DFT results

[r2SCAN+rVV10] I4/mmm SrO2(001) on Fm-3m GeTe(110): work of separation = 0.35 J/m², shortest distance across = 2.89 Å, interface dipole = -0.36 eV
[DFT (r2SCAN)] AgZn2AlS4 (I-42m, #121), T = 600 K: median free path (heat carriers) = 37 nm, median speed (heat carriers) = 2.2 km/s, median lifetime (heat carriers) = 18 ps
[r2SCAN with spin–orbit coupling] MgIn2Te4 (I-4), electrons: Seebeck coefficient at 300 K (doping 1e+18 per cm³) = -314 μV/K, Seebeck coefficient at 300 K (doping 1e+19 per cm³) = -172 μV/K, Seebeck coefficient at 300 K (doping 1e+20 per cm³) = -111 μV/K, Seebeck coefficient at 300 K (doping 1e+21 per cm³) = -49 μV/K
[DFT (r2SCAN)] Nb6GaSn (Amm2, #38): electrons per atom (filled shells, Sn 5s) = 1.2, band centre from the Fermi level (filled shells, Sn 5s) = -8.66 eV, electrons per atom (filled shells, Sn 5p) = 2.8, band centre from the Fermi level (filled shells, Sn 5p) = -3.43 eV
[PET-OMat-S (machine-learned potential)] MgZn2HgSTe3 (Pm, #6): volume = 29.9 Å³/atom
[r2SCAN+rVV10] LaAgSnSe3 (P21/m), at 300 K: frequency below which heat is carried in 100 nm grains (50%) = 34 cm-1, frequency below which heat is carried in 100 nm grains (90%) = 117 cm-1
[r2SCAN+rVV10 with HSE06 band edges] monolayer ZrNI stacked on monolayer WSe2 (remark: this method failed a lab check: barrier for holes): hole barrier from the lower sheet into the upper = 0.154 eV
[r2SCAN+U shifted to the HSE06 gap] SrGeVO5 (C2/c, #15): refractive index at 589 nm (perpendicular to the bc plane) = 1.98, refractive index at 589 nm (along b) = 2.00, refractive index at 589 nm (along c) = 2.37
[r2SCAN+rVV10] WB(001) [I4_1/amd]/MnPS3(001) [C2/m] interface: shortest distance across = 2.07 Å, interface dipole = -0.441 eV
[DFT (r2SCAN)] LuCd2 (P6/mmm, #191): field gradient Vzz (Lu) = -9.93 ×10²¹ V/m², field gradient's asymmetry (Lu) = 0.00, quadrupole coupling size (Lu) = 838 MHz, highest NQR line (Lu) = 180 MHz, field gradient Vzz (Cd) = 12.8 ×10²¹ V/m², field gradient's asymmetry (Cd) = 0.00
[DFT (PBEsol)] CuAg3Zn2Zr2Se8 (C2): mean electron mass = 0.68 m_e
[DFT (r2SCAN)] ZrFe5 (P6/mmm, #191): magnetisation = 1.59 T, spin polarisation at Fermi level = -30 %
[DFT (r2SCAN)] iron monoboride (FeB) (Cmcm, #63), T = 600 K (remark: metallic, and in good metals electrons carry most of the heat; the lattice part leaves out scattering by electrons, so may be too high): lattice thermal conductivity (a) = 24 W/(m K), lattice thermal conductivity (b) = 26 W/(m K), lattice thermal conductivity (c) = 27 W/(m K)
[HLE16] C6Cl2N2S4 (P2_1/c, #14), +1.2% biaxial strain parallel to (001): calculated smallest direct gap = 1.173 eV
[DFT (r2SCAN)] Cr13Mn3 (Amm2, #38): states at the Fermi level per eV per atom of its element (Cr 3d) = 0.33, states at the Fermi level per eV per atom of its element (Mn 3d) = 0.42
[r2SCAN+U+rVV10] Li4MnBr6F (F-43m, #216): states at the Fermi level per eV per atom of its element (Mn 3d) = 0.84, states at the Fermi level per eV per atom of its element (Br 4p) = 0.50, states at the Fermi level per eV per atom of its element (F 2p) = 0.001
[r2SCAN with HSE06 band edges] double perovskite Ba2YSbO6 (Fm-3m), Mg on Y's site: zero phonon line (electron capture at charge 0) = 4.89 eV, relaxation energy (electron capture at charge 0) = 1.04 eV, mean phonon energy (electron capture at charge 0) = 50 meV, lower bound on the Huang Rhys factor (electron capture at charge 0) = 20.6, classical barrier to nonradiative capture (electron capture at charge 0) = 3.58 eV, emission peak if radiative (electron capture at charge 0) = 3.85 eV
[DFT (r2SCAN)] Ti5Sb3 (P63/mcm), Hf substituting for Ti (8-fold site), 1 in 20: substitution energy = 0.38 eV
[DFT (r2SCAN)] CaZnGe2N4 (I-4, #82), T = 600 K: lattice thermal conductivity = 5.8 W/(m K), isotopically pure lattice thermal conductivity = 5.9 W/(m K), lattice thermal conductivity in 100 nm grains = 4.1 W/(m K), lattice thermal diffusivity = 1.9 mm²/s, isochoric heat capacity = 3.04 MJ/(m³ K), heat capacity weighted anharmonic linewidth percent of frequency = 3.3
[DFT (r2SCAN)] RbCu2TaSe4 (Ama2, #40): powder d = 8.16 pm/V, largest d with pump and harmonic polarised alike = 11.5 pm/V, Miller ratio = 0.093 pm/V
[r2SCAN+rVV10] BaHgPuTe3 (P21/m): mean Bader basin volume (Ba) = 27.7 Å³, mean Bader basin volume (Hg) = 27.6 Å³, mean Bader basin volume (Pu) = 22.7 Å³, mean Bader basin volume (Te) = 41.3 Å³
[r2SCAN+rVV10 shifted to the HSE06 gap] Cs4RbNaAs2 (P-6m2, #187): refractive index at 589 nm (across c) = 3.27, refractive index at 589 nm (along c) = 2.85
[DFT (r2SCAN)] CoFeTe2 (Pc): density = 5.92 g/cm³, energy above competing phases = 85 meV/atom, cohesive energy = 3.56 eV/atom
[mBEEF] BaInGa2Ge (C2), (100) surface, 9.7 Å film: work function = 3.71 eV
[r2SCAN+rVV10] FeAt2 (Ibam): electron mass (along b) = 3.4 m_e, electron mass (along a) = 7.6 m_e, electron mass (along c) = 8.8 m_e
[DFT (r2SCAN)] ordered Ta0.5Nb0.5Mo3 (Amm2, #38): field gradient Vzz (Ta) = -4.11 ×10²¹ V/m², field gradient's asymmetry (Ta) = 0.62, quadrupole coupling size (Ta) = 315 MHz, highest NQR line (Ta) = 64.7 MHz, field gradient Vzz (Nb) = -1.23 ×10²¹ V/m², field gradient's asymmetry (Nb) = 0.42
[DFT (r2SCAN)] Pt2B (P2_1/c, #14): colour CIELAB (L*) = 79, colour CIELAB (a*) = 1, colour CIELAB (b*) = 9, colour CIELAB (C*) = 9
[r2SCAN+U] MnGaTeO6 (C2/c), at 600 K: frequency below which heat is carried in 100 nm grains (50%) = 91 cm-1, frequency below which heat is carried in 100 nm grains (90%) = 279 cm-1
[DFT (r2SCAN)] CaBe2As2 (10-11) (P-3m1, #164), Be-terminated, with As beneath: surface energy = 0.47 J/m2
[DFT (r2SCAN)] SrMg4Pd2 (P4_2/mnm, #136): electrons per atom (filled shells, Pd 4d) = 9.7, band centre from the Fermi level (filled shells, Pd 4d) = -3.01 eV
[DFT (r2SCAN)] LiLa(CO3)2 (C2/c), at 300 K: lattice thermal conductivity within one 100 nm grain (b) = 1.6 W/(m K)
[PET-MAD-S 1.6 (machine-learned potential)] Ti2NbAu (P4/mmm): elastic constant C44 = 67.91 GPa, Poisson's ratio (Hill average) = 0.342, longitudinal speed of sound in a polycrystal = 4.622 km/s, transverse speed of sound in a polycrystal = 2.267 km/s, elastic Debye temperature = 295.2 K